Calculated properties

1. lanthanum sulfide La2S3 (#62): r2SCAN+rVV10 unit cell volume (20 atoms) 500.4 Å³
2. CuNi2F6 (P42/mnm): DFT-r2SCAN cell volume V 198.5 Å³, number of atoms in the cell 18
3. Nb2Ta2GeSi (P4mm): BEEF-vdW conventional cell volume 103.0 Å³, number of formula units Z 1, volume per atom 17.17 Å³
4. Y4SbAs3 (#221): DFT-PBEsol volume of the unit cell 200.1 Å³, number of atoms in the cell 8
5. L12 Fe3Pt (Pm-3m): DFT-PBE unit cell volume (4 atoms) 52.14 Å³
6. Ba2SiVS6 (#164): PET-OMat-S (machine-learned potential) cell volume V 227.2 Å³, number of formula units Z 1
7. cesium potassium aluminum hydride Cs2KAlH6 (#225): PET-OMAD-S (machine-learned potential) unit cell volume 663.2 Å³, number of atoms in the cell 40
8. α-Bi2O3 (#14): r2SCAN+rVV10 unit cell volume 349.4 Å³, number of formula units Z 4
9. hafnium zirconium titanium nitride HfZrTi2N4 (#22): DFT-r2SCAN unit cell volume 344.5 Å³, number of formula units Z 4
10. K2SnO3 (Pnma): DFT-r2SCAN unit-cell volume 418.8 Å³, number of formula units Z 4
11. strontium beryllium antimonide Sr2BeSb2 (#36): PET-OMat-S (machine-learned potential) unit cell volume (20 atoms) 648.8 Å³, volume per atom 32.44 Å³
12. Sr2MgUO6 (P21/c): r2SCAN+rVV10 cell volume 272.8 Å³, number of formula units Z 2
13. zirconium hafnium sulfide ZrHfS4 (#65): PET-OMAD-S (machine-learned potential) unit cell volume 267.6 Å³, number of formula units Z 2
14. wurtzite MgSe (#186): DFT-HSE06 unit cell volume 105.6 Å³, number of atoms in the cell 4
15. LaHgSi (P63/mmc): DFT-PBEsol unit cell volume (Z = 2) 143.8 Å³
16. KBH4 (#129): DFT-PBE conventional cell volume 145.1 Å³, number of formula units Z 2